First-principles data

Within r2SCAN+rVV10, Pt5Ba12As (space group C2/m, monoclinic) is found to have a zz component of the As electric-field-gradient tensor in its principal axis system of 1.45 ×10²¹ V/m², an As-site field-gradient asymmetry parameter of 0.11, a magnitude of the As quadrupole coupling constant of 10.9 MHz and a position of the highest-frequency peak in the arsenic NQR spectrum of 5.46 MHz.
SnCdCu2Se3S (space group Cm, monoclinic) (temperature: 300) was studied in Boltzmann equation in PET-MAD, on a structure that the potential relaxed and DFT didn't (remark: without scattering by electrons), where its κph,b (300 K, MLIP + BTE) equals 4.37 W/m·K and its c-axis lattice thermal conductivity at 300 K from the Boltzmann transport equation with a machine-learned potential equals 4.66 W/m·K.
Within r2SCAN+rVV10, BiPb2NaSe4 (space group P2/m, monoclinic) is found to have a Pb 6s orbital occupancy per atom of 1.9, a lead 6s band centre (filled states only, valence band top at zero) of -7.33 eV, a Pb 6p orbital occupancy per atom of 1.6, a Bi 6s orbital occupancy per atom of 2.0, a bismuth 6s band centre (filled states only, valence band top at zero) of -10.74 eV and a Bi 6p orbital occupancy per atom of 2.3.
Sr3P4O13 (space group P-1, triclinic) (300 K) was studied in r2SCAN meta-GGA, where its third- to second-order force ratio F3/F2 in percent at classical thermal displacements equals 13, its four-phonon percentage of the total scattering rate of heat-carrying phonons equals 30 and its tunnelling contribution as a percentage of thermal conductivity equals 46.